{"formula": "K2Au3Te3", "sg": "P63/mcm", "xc": "r²SCAN", "bulk modulus [GPa]": 27}
{"formula": "SnCdAg2S3Se", "sg": "No. 8", "xc": "GGA-PBEsol", "bulk modulus [GPa]": 59}
{"formula": "Pt2IrNb3", "sg": "No. 123", "xc": "GGA-PBEsol", "bulk modulus [GPa]": 264}
{"formula": "CaCoF5", "sg": "C2/c", "xc": "r2SCAN+U", "bulk modulus [GPa]": 79}
{"formula": "Na4Ga3Ge", "sg": "Pmm2", "xc": "SevenNet-0 (machine-learned potential)", "bulk modulus [GPa]": 16}
{"formula": "Ti6Sb2P", "sg": "No. 189", "xc": "r²SCAN", "bulk modulus [GPa]": 131}
{"formula": "Y6LaTe8", "sg": "No. 225", "xc": "r2SCAN+rVV10", "bulk modulus [GPa]": 58}
{"formula": "CoFeS4", "sg": "P21/c", "xc": "r²SCAN", "bulk modulus [GPa]": 130}
{"formula": "CuNi2CoSc4", "sg": "No. 166", "xc": "r²SCAN", "bulk modulus [GPa]": 104}
{"formula": "PbMgSSe", "sg": "No. 160", "xc": "PET-OMAD-S (machine-learned potential)", "bulk modulus [GPa]": 59}
{"formula": "Ta2CSeS", "sg": "No. 156", "xc": "r2SCAN+rVV10", "bulk modulus [GPa]": 76}
{"formula": "Cd4MgTe5", "sg": "No. 119", "xc": "r2SCAN+rVV10", "bulk modulus [GPa]": 42}
{"formula": "alpha-Pt12Si5", "xc": "r²SCAN", "bulk modulus [GPa]": 219}
{"formula": "CdUO4", "sg": "Cmmm", "xc": "r²SCAN", "bulk modulus [GPa]": 133}
{"formula": "Ca5Si2Bi", "sg": "No. 140", "xc": "r²SCAN", "bulk modulus [GPa]": 42}
{"formula": "ZrNb3Co8", "sg": "P3m1", "xc": "r²SCAN", "bulk modulus [GPa]": 192}